With r2SCAN+rVV10, we obtain for thenardite-type Ag2SO4 a cell volume (56 atoms) of 749.3 Å³.

Calculations on Li2BaO2 (I4/mcm) with r2SCAN meta-GGA yield a cell volume (20 atoms) of 278.8 Å³ and a volume per atom of 13.94 Å³.

With HSE06 hybrid DFT, we obtain for ZnCuRhHf (I-4m2) a cell volume of 120.2 Å³ and a number of atoms in the cell of 8.

Calculations on Ag8CaSr3 (Cm) with DFT (PBEsol) yield a cell volume of 575.7 Å³ and a number of formula units Z of 2.

Calculations on Lu2YAlO6 (R-3) with r2SCAN meta-GGA yield a cell volume (hexagonal axes) of 368.6 Å³ and a number of formula units Z of 3.

Calculations on Rb2TeO2F4 (C2/m) with HSE06 hybrid DFT yield a cell volume (18 atoms) of 319.5 Å³.

With r2SCAN meta-GGA, we obtain for anti-CdI2-type Ti2O a cell volume of 36.50 Å³ and a number of atoms in the cell of 3.

Calculations on Au2CaSr3 (C2/m) with r2SCAN meta-GGA yield a cell volume of 899.0 Å³ and a number of formula units Z of 4.

Calculations on Mn3ScBa2O7 (Pmmm) with PBE+U yield a cell volume (13 atoms) of 182.4 Å³ and a volume per atom of 14.03 Å³.

With r2SCAN+rVV10, we obtain for PbSn(CN2)2 (Pmc21) a cell volume of 242.7 Å³, a number of atoms in the cell of 16 and a volume per atom of 15.17 Å³.

With r2SCAN meta-GGA, we obtain for AuRuY (Imma) a cell volume (12 atoms) of 229.1 Å³.

With PET-OMat-S (machine-learned potential), we obtain for Cd2ZnTe3 (I-4m2) a cell volume (12 atoms) of 407.8 Å³ and a volume per atom of 33.98 Å³.

Calculations on TiMgF6 (R-3) with r2SCAN meta-GGA (remark: doubtful: two programs disagree under PBEsol) yield a cell volume (hexagonal axes) of 317.1 Å³ and a number of atoms in the cell of 24.

Calculations on Ni2Cu2Sn (I4mm) with HISS yield a cell volume of 129.7 Å³ and a number of atoms in the cell of 10.

With r2SCAN+D3(BJ), we obtain for MoV2Se6 (C2/m) a cell volume of 362.9 Å³ and a number of atoms in the cell of 18.

With r2SCAN meta-GGA, we obtain for Mg4CaSrO6 (C2/m) a cell volume of 283.1 Å³ and a number of formula units Z of 2.